Calculated properties

Formula  Space group  System  Theory  Remark  Result
cementite-type Cr3C (001)/monoclinic V2O5 (001)  -  -  r2SCAN+rVV10  -  shortest distance across 1.86 Å; interface dipole -2.64 eV
VTa2O6  P42/mnm  -  r2SCAN+U  -  specific heat at 300 K 0.336 J/(g K)
Cu3Ir  P63/mmc  -  GGA-PBEsol  -  bulk modulus 212 GPa
Al3Ru4B2  P4/mmm  p-type conduction  r2SCAN + spin-orbit coupling  The undoped crystal's own electrons and holes change the coefficient by 10 μV/K or more up to 10²¹ per cm³ at 300 K, up to 10²¹ at 600 K and up to 10²¹ at 900 K, and the second set's often at heavier doping and lower temperature too. Those values hang on the overlap, and on giving electrons and holes the same relaxation time. r2SCAN can close a real gap. HSE06 gives these bands no gap  Seebeck coefficient at 900 K (doping 1e+18 per cm³) 7 μV/K; Seebeck coefficient at 900 K (doping 1e+19 per cm³) 7 μV/K; Seebeck coefficient at 900 K (doping 1e+20 per cm³) 7 μV/K; Seebeck coefficient at 900 K (doping 1e+21 per cm³) 7 μV/K
MgCaSi2P4  I-4  -  GGA-PBEsol  doubtful  static dielectric constant 17.9
Se2S7  P3121  -  r2SCAN+rVV10  -  bulk modulus 11 GPa
glassy 41.5Al2O3·21.1Y2O3·29.3HfO2·8.1TiO2  -  -  r2SCAN+rVV10  a learned potential made the glass  density 5.261 g/cm³; Young's modulus 153.917 GPa; mean coordination of the cations 5.568; mean bond length 2.043 Å; formation energy -3.519 eV/atom
D022 Ga3Hf  -  -  r²SCAN  -  calculated band gap 0.00 eV
nalipoite (Li2NaPO4)  -  absolute temperature 600 K  r²SCAN  -  lattice thermal conductivity 2.4 W/(m K); isotopically pure lattice thermal conductivity 2.5 W/(m K); lattice thermal conductivity in 100 nm grains 2.2 W/(m K); lattice thermal diffusivity 0.70 mm²/s; isochoric heat capacity 3.49 MJ/(m³ K); heat capacity weighted anharmonic linewidth percent of frequency 6.3
Mo2Ta5  P-1  -  r²SCAN  -  resistivity times mean free path along worst axis 7.91 ×10⁻¹⁶ Ω m²
SnCa3N3  R-3  temperature: 300, mass of: Sn, mass: 72.6  Boltzmann equation in r2SCAN, with Sn's mass set to 72.6  -  share of the lattice thermal conductivity that is tunnelling between modes at 300 K by the Boltzmann equation in r2SCAN, with one element's mass changed 9.25 %; share of the heat-carrying phonons' scattering that is by four-phonon collisions at 300 K by the Boltzmann equation in r2SCAN, with one element's mass changed 6.6 %; free path beyond which half of the heat is carried at 300 K by the Boltzmann equation in r2SCAN, with one element's mass changed 51.7 nm; lattice thermal conductivity along a at 300 K by the Boltzmann equation in r2SCAN, with one element's mass changed 4.78 W/(m K); lattice thermal conductivity along b at 300 K by the Boltzmann equation in r2SCAN, with one element's mass changed 4.78 W/(m K); lattice thermal conductivity along c at 300 K by the Boltzmann equation in r2SCAN, with one element's mass changed 3.52 W/(m K)
PtSSe  C2/m  -  optPBE-vdW  -  lowest optical phonon at the zone centre (negative if imaginary) 93.34 cm⁻¹
Cr4FeCuSe8  F-43m  absolute temperature 300 K  r²SCAN  -  frequency below which heat is carried in 100 nm grains (50%) 59 cm-1; frequency below which heat is carried in 100 nm grains (90%) 120 cm-1
Cd6TiO8  Fm-3m  at 2 GPa  HSE  -  volume 13.3 Å³ per atom
Y16Mg3Pd4Al  R3m  -  r²SCAN  -  mean Bader charge (Y) 1.02 e; mean Bader charge (Mg) -0.83 e; mean Bader charge (Pd) -2.63 e; mean Bader charge (Al) -2.70 e
Cu2ScYSi2  P-3m1  -  r²SCAN  -  field gradient Vzz (Cu) 5.73 ×10²¹ V/m²; field gradient's asymmetry (Cu) 0.00; quadrupole coupling size (Cu) 30.5 MHz; highest NQR line (Cu) 15.3 MHz; field gradient Vzz (Si) 1.26 ×10²¹ V/m²; field gradient's asymmetry (Si) 0.00